Calculated properties

1. β-(AlₓGa₁₋ₓ)₂O₃ (x = 0.625)/β-Ga₂O₃ heterojunction, (010) orientation, at the in-plane lattice constant of β-Ga₂O₃: a dielectric-dependent hybrid + spin-orbit coupling barrier height for electrons going from β-Al₁.₂₅Ga₀.₇₅O₃ to β-Ga₂O₃ -1.27 eV, theoretical energy gap of β-Al₁.₂₅Ga₀.₇₅O₃ 6.37 eV, theoretical energy gap of β-Ga₂O₃ 5.04 eV
2. monoclinic ordered Rb₀.₅Li₀.₅F (C2/c), (110) surface, LiF termination above RbF, from the bulk band edges: HSE surface ionisation energy 8.78 eV
3. tetragonal ScCs₂I₅ (P4/mmm), [001] axis strained uniaxially by -1.5%: HSE theoretical band gap Eg 3.08 eV
4. tetragonal Fe₃TaTi₂ (P4/mmm): r²SCAN magnitude of the Ta quadrupole coupling constant 606 MHz, highest zero-field quadrupole resonance frequency of the Ta nuclei 130 MHz
5. interface between ScSe and AlSb(001): r2SCAN with HSE06 band edges (remark: this method failed its lab check) electron Schottky barrier 1.07 eV, hole Schottky barrier 0.50 eV
6. cubic Pa₄Na₃KO₁₂ (Im-3): r2SCAN shifted to the HSE06 gap + spin-orbit coupling direct absorption edge (α = 10 μm⁻¹) 5.71 eV, absorption coefficient at 589 nm from direct transitions 0.00 per μm, ideal solar cell efficiency η (thickness L = 0.5 μm, direct absorption) 0.0 %
7. PdTl2Br6 (Fm-3m): BLYP conduction-band effective mass 0.47 m₀
8. RbNaZnO2 (C2/c): HSE (remark: without LO-TO splitting) maximum zone-center phonon frequency (no LO-TO splitting) 528 cm-1
9. Co4Ir (I4/m): r2SCAN + spin-orbit coupling magnetization due to electron spin 1.70 T
10. rhombohedral Pt₆La₄CaNaAs₆ (R-3): GGA-PBEsol cell volume per atom 21.6 Å³/atom
11. FePt0.75Pd0.25 (P4/mmm), random alloy: r²SCAN mixing energy -5.8 meV per atom, interaction parameter Ω -0.062 eV per shared site, net spin magnetic moment per atom 1.79 μ_B/atom, calculated density 13.69 g/cc, (V − V_Vegard)/V_Vegard 0.2 %
12. gamma′-Co₃W: r²SCAN logarithmic volume derivative of the magnetic moment 1.88, bulk modulus −V(∂P/∂V) 295 GPa
13. monoclinic UBa₂Tl₃S₆ (C2/m): r2SCAN+rVV10 K/G 2.06, compressional wave velocity 3.07 km s⁻¹, shear-wave speed cs 1.66 km s⁻¹, average acoustic velocity 1.86 km s⁻¹, Debye temperature 178 K, minimum lattice contribution to the thermal conductivity 0.37 W/(m K)
14. rhombohedral Y₃CeK₄Se₈ (R-3m): r2SCAN+rVV10 ΔE to next VB (same spin) 1.51 eV, energy spacing ΔE between the α- and β-spin valence-band tops 1.48 eV
15. CaZnOS (P63mc), +1.5% uniaxial strain along [11-20]: GGA-PBEsol lowest zone-center optical phonon frequency (negative if imaginary) 66.08 cm-1, ⟨ε∞⟩ 4.947, long-wavelength index of refraction (isotropic average) 2.224
16. monoclinic VMn₂Tl₂Se₄ (C2/m): r²SCAN energy above the convex hull 16 meV per atom, cohesive energy of the solid 3.62 eV atom⁻¹, calculated density 6.70 g/cc, ΔHf (incl. SOC) -0.768 eV atom⁻¹
17. orthorhombic BiInTi (Ima2): r²SCAN titanium 3d density of states at the Fermi energy per eV per titanium atom 1.06, indium 5s density of states at the Fermi energy per eV per indium atom 0.050, indium 5p density of states at the Fermi energy per eV per indium atom 0.28, bismuth 6s density of states at the Fermi energy per eV per bismuth atom 0.028, bismuth 6p density of states at the Fermi energy per eV per bismuth atom 0.48
18. Ca3La2Si4 (P21/c), (100) surface, ending in Si over La, from the bulk band edges: r²SCAN surface electron affinity (EA) 4.25 eV
19. hexagonal Rh₄YB (P6/mmm): r²SCAN formation energy from the elements -0.57 eV atom⁻¹
20. Pnma GdAlO3(110) on R3m InSe(0001): r2SCAN+rVV10 separation work 0.337 J m-2, d_min (film–substrate) 3.03 Å, interfacial dipole 0.0503 eV
21. tetragonal Ga₄PdBa₄ (P4₂/nmc): r²SCAN average atomic basin volume of barium from Bader analysis 33.3 Å³, average atomic basin volume of palladium from Bader analysis 24.7 Å³, average atomic basin volume of gallium from Bader analysis 33.3 Å³
22. cubic Cr₄InNiS₈ (F-43m), 300 K: r²SCAN phonon frequency below which 50% of the heat is carried 53 cm-1, phonon frequency below which 90% of the heat is carried 155 cm-1
23. orthorhombic V₅O₁₀B₂ (P2₁2₁2): r2SCAN+U shifted to the HSE06 gap theoretical absorption onset relative to the band gap 0.01 eV, direct absorption edge (α = 10 μm⁻¹) 1.92 eV, absorption coefficient at 589 nm from direct transitions 1.7 per μm, ideal solar cell efficiency η (thickness L = 0.5 μm, direct absorption) 27.7 %
24. tetragonal RuV₂Nb (P4/mmm): r²SCAN real dielectric function ε1(633 nm) -12, ε2 at 633 nm 34
25. ZnAlAsS (R3m): HSEsol theoretical minimum direct band gap 2.17 eV, calculated density 3.95 g/cc, decomposition energy (negative if stable) 5 meV per atom
26. triclinic HoCCl₆ (P-1): r2SCAN+rVV10 (remark: 4f levels left out) theoretical band gap Eg 4.04 eV
27. rhombohedral ZnNi₂La (R-3m): r²SCAN electric field gradient (EFG) Vzz at lanthanum nuclei -7.59 ×10²¹ V/m², (Vxx − Vyy)/Vzz at the La site 0.00, magnitude of the La quadrupole coupling constant 37.8 MHz, highest zero-field quadrupole resonance frequency of the La nuclei 8.10 MHz, electric field gradient (EFG) Vzz at nickel nuclei 5.80 ×10²¹ V/m², (Vxx − Vyy)/Vzz at the Ni site 0.00
28. zinc-blende ZnSe (F-43m), Cl on Se's site next to Cl on Se's site: HSE metastable trap level Et − Ev (2+/1+) 2.37 eV, metastable trap depth Ec − Et (2+/1+) 0.05 eV
29. hexagonal Co₆LaGe₄ (P-6m2): r²SCAN product of resistivity and electron mean free path along the least favourable axis 48.6 ×10⁻¹⁶ Ω m²
30. P3-VNaS₂: r2SCAN shifted to the HSE06 gap theoretical absorption onset relative to the band gap 0.05 eV, direct absorption edge (α = 10 μm⁻¹) 1.71 eV, absorption coefficient at 589 nm from direct transitions 17 per μm, ideal solar cell efficiency η (thickness L = 0.5 μm, direct absorption) 28.2 %
31. BaSrCa2Sb2O (I4mm): MACE-MPA-0 (machine-learned potential) formation energy from the elements -1.69 eV atom⁻¹
32. GaAs₁₋ₓPₓ (x = 0.4375)/Al₀.₈₇₅Ga₀.₁₂₅As₀.₄₃₇₅P₀.₅₆₂₅ heterojunction, (001) orientation, at the in-plane lattice constant of GaAs₀.₁₈₇₅P₀.₈₁₂₅: HSE06 + spin-orbit coupling barrier height for electrons going from GaAs₀.₅₆₂₅P₀.₄₃₇₅ to Al₀.₈₇₅Ga₀.₁₂₅As₀.₄₃₇₅P₀.₅₆₂₅ -0.513 eV, barrier height for holes going from GaAs₀.₅₆₂₅P₀.₄₃₇₅ to Al₀.₈₇₅Ga₀.₁₂₅As₀.₄₃₇₅P₀.₅₆₂₅ 0.602 eV, theoretical energy gap of GaAs₀.₅₆₂₅P₀.₄₃₇₅ 1.848 eV, theoretical energy gap of Al₀.₈₇₅Ga₀.₁₂₅As₀.₄₃₇₅P₀.₅₆₂₅ 1.937 eV